Simulation summary

We ran MS2 on K4Se3S in P3m1 and found that its volume of the conventional unit cell is 267.0 Å³ and its number of formula units Z is 1.
When PbCs2ClI5 in I4mm, tetragonal is calculated with r²SCAN+rVV10, the volume of the conventional unit cell is 767.1 Å³ and the number of atoms in the cell is 18.
We ran DFT (PBE) on Cr3As in Pm-3n, cubic and found that its volume of the conventional unit cell (8 atoms) is 95.68 Å³.
We ran DFT (LDA) on Zn3Cd2S3Se2 in R3m, rhombohedral and found that its volume of the conventional unit cell (hexagonal axes) is 659.7 Å³ and its number of formula units Z is 3.